| compound | space group | theory | remark | result |
|---|---|---|---|---|
| cubic IrCo | #221 | HSE06 | not the ground state | cell volume 26.62 Å³; number of atoms in the cell 2 |
| tetragonal La₂Y₂O | #123 | MACE-MPA-0 (machine-learned potential) | - | volume of the conventional unit cell (5 atoms) 136.3 Å³; volume per atom 27.27 Å³ |
| hexagonal BaPd₃Ga₂ | #191 | GGA-PBEsol | - | unit-cell volume (Z = 1) 112.1 Å³ |
| hexagonal Ca₃CuAl₃Si₂ | #189 | MACE-MPA-0 (machine-learned potential) | - | unit cell volume 178.5 Å³; number of formula units Z 1 |